Simulation summary

ordered SrSe₀.₂₅S₀.₇₅ (space group Pm3̄m, No. 221) by PET-OMat-S (machine-learned potential) → unit cell volume (8 atoms) 230.1 Å³